Calculations on glassy SiO2–Al2O3–SrO (46.7 mol% SiO2, 19.8 mol% Al2O3, 33.5 mol% SrO) with r2SCAN+rVV10 (remark: a learned potential made the glass) yield a density (d) of 3.149 g cm⁻³, an elastic modulus (E) of 73.311 GPa, an average coordination number of the cations of 4.844, a mean bond length of 2.049 Å and a formation energy E_f of -3.191 eV atom⁻¹.
Calculations on the Zn0.5Cd0.5S0.8125Te0.1875/GaAs0.1875P0.375Sb0.4375 heterojunction, coherently strained to (110)-oriented Ge with HSE06 with spin–orbit coupling yield a valence band discontinuity ΔE_v (positive if higher in Zn0.5Cd0.5S0.8125Te0.1875) of -1.308 eV, a computed band gap E_g of Zn0.5Cd0.5S0.8125Te0.1875 of 1.964 eV and a computed band gap E_g of GaAs0.1875P0.375Sb0.4375 of 1.071 eV.
With MACE-MPA-0 (machine-learned potential), we obtain for the (10-10) surface of BaNiGe2 [R-3m] (11.7 Å film) a surface energy per unit area of 0.72 J m⁻².
With r²SCAN, we obtain for Co1 Cu1 [No. 166] an interband ε_2 at 3 eV of 11 and an interband ε_2 at 5 eV of 4.7.